First-principles data

r2SCAN predicts that Cr2VS4 (chromium vanadium sulfide) in Cm, No. 8 has a VB1–VB2 splitting in the spin channel of the VBM of 0.10 eV.
HSE06 + SOC gives MgIn2SnAs4 (magnesium indium tin arsenide) in I-42m, No. 121 an intrinsic S at 600 K of -534 uV/K and an intrinsic S at 900 K of -342 uV/K.
MACE-MPA-0 (machine-learned potential) predicts that Ca2LaTaO6 (calcium lanthanum tantalum oxide) in R-3, No. 148 has a cell volume per atom of 15 A^3/atom.
r2SCAN gives Ba2Cu2P2Te2O13 in C2/c an absolute local spin moment on Cu including SOC of 0.68 Bohr magnetons.
r²SCAN + SOC predicts that the Ca-Co-Zn compound CaCoZn3 in Cmcm, No. 63 has a m_orb(Co) for M ∥ a of 0.071 Bohr magnetons.
r²SCAN + SOC gives holes in Sm4N2S3 in C2/m a Seebeck coefficient (1e+18 cm⁻³ doping, 600 K) of 615 uV/K, a Seebeck coefficient (1e+19 cm⁻³ doping, 600 K) of 418 uV/K, a Seebeck coefficient (1e+20 cm⁻³ doping, 600 K) of 227 uV/K and a Seebeck coefficient (1e+21 cm⁻³ doping, 600 K) of 74 uV/K.
r2SCAN predicts that BaLa2PdO5 (barium lanthanum palladium oxide) in P4/mbm, No. 127 (absolute temperature 600 K) has a κ_L,a of 1.5 W/(m·K), a lattice thermal conductivity along the b axis of 1.5 W/(m·K) and a κ_L along c of 1.6 W/(m·K).
r2SCAN gives the Ce-Ir-Cu compound Ce2Ir3Cu in R-3m, No. 166 an interband ε_2 at 0.5 eV of 112, an interband ε_2 at 0.75 eV of 80, an interband ε_2 at 1 eV of 58, an interband ε_2 at 1.25 eV of 51, an interband ε_2 at 1.5 eV of 38 and an interband ε_2 at 2 eV of 28.
HSE06 predicts that ortho-II Ba4Y2Cu6O13 has a size of the largest magnetic moment inside any copper atomic sphere of 0.68 Bohr magnetons.
r2SCAN predicts that the (001) surface of Co2Ge in P4/nmm (17.5 Å film) has an average distance from each atom to its closest neighbor of 2.402 Å, a height difference between the highest and lowest nuclei in the film of 15.27 Å and a shortest nearest-neighbor distance of 2.347 Å.
HSE06 gives Sn_Si in amorphous Hf–Si–O (16.7 at.% Hf, 16.7 at.% Si and 66.7 at.% O) (remark: this method missed its lab check; a learned potential made the glass) a standard deviation over sites of the vertical charge transition level above the VBM, charge +1 to 0 of 0.25 eV, a standard deviation over sites of the vertical charge transition level above the VBM, charge -1 to 0 of 0.52 eV, a standard deviation over sites of the vertical charge transition level above the VBM, charge -1 to -2 of 0.55 eV and a standard deviation over sites of the vertical charge transition level above the VBM, charge -2 to -1 of 0.19 eV.
r2SCAN gives the Ta-Al compound Ta2Al3 in C2/m, No. 12 a bulk modulus B_0 of 151 GPa.
GFN1-xTB (tight binding) predicts that Ga5P2As2Sb in R3m has a lowest q = 0 optical phonon frequency ν_opt (minus sign if imaginary) of 26.85 cm⁻¹.
BLYP predicts that the (110) surface of Hf2VPt in P4/mmm (9.2 Å film) has a net magnetic moment μ of 0.4 μB/atom.
r2SCAN predicts that the Ta-Nb-V compound TaNb4V in P4/mmm, No. 123 has an orbital-resolved DOS at E_F for Ta 5d (eV⁻¹ per Ta atom) of 0.89, an orbital-resolved DOS at E_F for Nb 4d (eV⁻¹ per Nb atom) of 1.08 and an orbital-resolved DOS at E_F for V 3d (eV⁻¹ per V atom) of 1.09.
r²SCAN+rVV10 predicts that C8H15F3N4O4 in P2_1, No. 4 has a b-axis hole effective mass of 5.9 m_0 and a m_h* (7° from a) of 24 m_0.
r²SCAN with HSE06 band edges predicts that interstitial H in CaO2 in C2/c has a number of unpaired electrons in the +1 charge state of 0.00, a number of unpaired electrons in the 0 charge state of 1 and a number of unpaired electrons in the -1 charge state of 0.00.
r2SCAN gives Hf5Sn3Ge (hafnium tin germanide) in P6_3/mcm, No. 193 a cell volume per atom of 21 A^3/atom.
PBEsol predicts that As1 B1 Ca3 O3 in P6_3/mmc, No. 194 has an elastic stiffness constant C13 of 30.32 GPa, an elastic stiffness constant C33 of 101.7 GPa, an elastic stiffness constant C44 of 35.74 GPa, a ν (Hill average) of 0.225, a longitudinal wave velocity of the polycrystalline aggregate of 6.381 km s⁻¹ and a transverse sound velocity v_t of the polycrystalline aggregate of 3.803 km s⁻¹.
r2SCAN predicts that the Zr-Ti-Ni compound ZrTi3Ni2 in C2/m, No. 12 has an average Bader charge of Zr of 1.21 e, an average Bader charge of Ti of 0.64 e and an average Bader charge of Ni of -1.57 e.
DD-RSH-CAM predicts that Sn4GeS5 in I4 has a calculated band gap of 0.6 eV.
r²SCAN with HSE06 band edges predicts that TiSi on 4H-SiC(000-1) (remark: this method failed its lab check) has an n-type Schottky barrier height of 1.24 eV and a p-type Schottky barrier height of 1.89 eV.
HSE06 predicts that Li_Cd in CdZn3Se4 (cadmium zinc selenide) in Amm2, No. 38 has an ε(0/1-) − E_v of 0.06 eV and an E_c − ε(0/1-) of 1.97 eV.
r2SCAN gives Cs1 La1 O12 P4 in P2_1, No. 4 a vibrational frequency with the highest IR intensity of 935 cm⁻¹, an intensity of the strongest IR band of 1621 km/mol, a total intensity of the IR-active modes of 13095 km/mol and a frequency of the highest polar LO mode of 1341 cm⁻¹.